DFT results

O_i in strontium orthogermanate (Sr2GeO4) (space group Fddd) was studied in DD-RSH-CAM, where its transition level above valence band (+2/+1) equals 1.42 eV, its transition level below conduction band (+2/+1) equals 5.89 eV, its transition level above valence band (+1/0) equals 2.39 eV, its transition level below conduction band (+1/0) equals 4.92 eV, its transition level above valence band (0/-1) equals 4.49 eV and its transition level below conduction band (0/-1) equals 2.82 eV.
V_Te in stannous telluride (SnTe) (space group Pnma) was studied in DD-RSH-CAM (remark: further charges may be stable), where its transition level above valence band (+2/0) equals 0.24 eV and its transition level below conduction band (+2/0) equals 0.11 eV.